Q: What does spin-polarised G0W0@r²SCAN give for MgOs2O6 (P42/mnm) (start: r²SCAN)?
A: The E(lowest empty d) − E_CBM (G0W0, r2SCAN starting point) is 0.00 eV.